Within r²SCAN+rVV10, KBa2NPo in Pmc21 is found to have a ρ of 5.25 g/cm3, an energy above the convex hull of competing phases of 108 meV per atom and a cohesive energy of 3.48 eV per atom.
CsFeO$_{2}$ in Pnma, #62 was studied in r²SCAN+U, where its ρ equals 4.86 g/cm3.
Within r²SCAN, K$_{2}$Hf$_{3}$ZrO$_{9}$ in C2/m, #12 is found to have a ρ of 5.99 g/cm3 and a cohesive energy of 6.80 eV per atom.
LuYMn$_{2}$Co$_{8}$ in P6/mmm, #191 was studied in r²SCAN, where its ρ equals 8.28 g/cm3, its energy above the convex hull of competing phases equals 33 meV per atom, its cohesive energy equals 4.51 eV per atom and its Fermi-level density of states equals 0.61 per eV per atom.
Experimentally, AgSbTe2 (Fm-3m) has a density of 7.12 g/cm³ (composition possibly Ag19Sb29Te52). rhombohedral silver antimony telluride was studied in HSE06+D3, where its ρ equals 7.59 g/cm3 and its energy above the convex hull of competing phases equals 11 meV per atom.
Within r²SCAN+rVV10, PbCr$_{3}$O$_{6}$ in C2/m, #12 is found to have a ρ of 5.96 g/cm3, an energy above the convex hull of competing phases of 67 meV per atom, a cohesive energy of 5.27 eV per atom and a Fermi-level density of states of 0.12 per eV per atom.
When TlCl (Pm-3m) is measured, the cohesive energy is 121.7 kcal/mol. When TlCl (cubic, Pm-3m) is measured, the density is 7 g/cm³ (293 K). thallium chloride in Cmcm, #63 was studied in r²SCAN, where its ρ equals 6.48 g/cm3 and its cohesive energy equals 2.87 eV per atom.
Ta4CN3 in P63/mmc was studied in r²SCAN, where its ρ equals 14.89 g/cm3, its energy above the convex hull of competing phases equals 50 meV per atom, its cohesive energy equals 7.87 eV per atom and its Fermi-level density of states equals 0.21 per eV per atom.
Within GGA-PBE, Mo$_{6}$Fe$_{7}$ mu phase is found to have a ρ of 9.54 g/cm3, an energy above the convex hull of competing phases of -6 meV per atom, a cohesive energy of 5.57 eV per atom and a Fermi-level density of states of 0.99 per eV per atom.
RbCuAu$_{2}$ in P6/mmm, #191 was studied in r²SCAN+rVV10, where its ρ equals 8.31 g/cm3, its energy above the convex hull of competing phases equals 150 meV per atom, its cohesive energy equals 3.20 eV per atom and its Fermi-level density of states equals 0.30 per eV per atom.
RbInH$_{3}$ in Pm$\bar{3}$m, #221 was studied in GGA-PBEsol, where its ρ equals 4.41 g/cm3 and its Fermi-level density of states equals 0.13 per eV per atom.
ordered CoSe$_{0.75}$S$_{1.25}$ in R3, #146 was studied in r²SCAN, where its ρ equals 5.78 g/cm3, its energy above the convex hull of competing phases equals 25 meV per atom, its cohesive energy equals 3.83 eV per atom and its Fermi-level density of states equals 0.28 per eV per atom.